Calculated properties

When Zn3In2S6 (space group P3m1, trigonal) is calculated with rev-vdW-DF2, the conventional cell volume is 238.8 Å³ and the number of atoms in the cell is 11.
We ran DFT (PBEsol) on ScAlRh2 (space group Immm) and found that its cell volume is 116.5 Å³ and its number of formula units Z is 2.
When KAlSeS (space group I212121, orthorhombic) is calculated with DFT (PBE), the volume of the conventional unit cell (16 atoms) is 445.4 Å³.
When Hf2Pb (space group I4/mcm, tetragonal) is calculated with PET-OMAD-S (machine-learned potential), the cell volume V (12 atoms) is 272.3 Å³ and the volume per atom is 22.70 Å³.
When Ru2GaGe (space group Fm-3m, cubic) is calculated with r2SCAN meta-GGA, the volume of the unit cell (16 atoms) is 215.7 Å³ and the volume per atom is 13.48 Å³.
We ran HSE06 hybrid DFT on Cu2HgSnSeTe3 (space group Cm, monoclinic) and found that its unit-cell volume is 464.2 Å³ and its number of formula units Z is 2.
When ScIn3Ga2N6 (space group Cm, monoclinic) is calculated with DFT (PBEsol), the cell volume is 332.1 Å³ and the number of formula units Z is 2.
When Ag4CuGaAs (space group P4/mmm, tetragonal) is calculated with SevenNet-0 (machine-learned potential) (remark: doubtful: it relaxed to a cell whose proportions differ from the given one's by over 8%), the volume of the conventional unit cell is 128.0 Å³, the number of formula units Z is 1 and the volume per atom is 18.29 Å³.
When Y3ZrO (space group Pm-3m, cubic) is calculated with DFT-LDA, the cell volume is 105.1 Å³ and the number of formula units Z is 1.
When HfGeO4 (space group Cmmm) is calculated with DFT (PBEsol), the volume of the unit cell is 131.1 Å³, the number of formula units Z is 2 and the volume per atom is 10.92 Å³.
We ran PET-MAD-S 1.6 (machine-learned potential) on SbGaPAs (space group Pm, monoclinic) and found that its unit-cell volume (12 atoms) is 299.8 Å³.
We ran r2SCAN meta-GGA on AgCuHgGeSe4 (space group Aem2, orthorhombic) and found that its unit cell volume is 802.6 Å³, its number of formula units Z is 4 and its volume per atom is 25.08 Å³.
We ran LAK on alpha-PbO2-type GeO2 and found that its conventional cell volume is 111.3 Å³ and its number of atoms in the cell is 12.
We ran DFT (PBEsol) on Ca2IrZn6 (space group P-3m1, trigonal) and found that its unit cell volume is 156.4 Å³ and its number of atoms in the cell is 9.
When Kr (space group Fm-3m) is calculated with rVV10, the volume of the unit cell (4 atoms) is 168.0 Å³ and the volume per atom is 41.99 Å³.
When tetragonal Mn2Sb (space group P4/nmm) is calculated with DFT (PBEsol), the unit cell volume is 92.16 Å³ and the number of atoms in the cell is 6.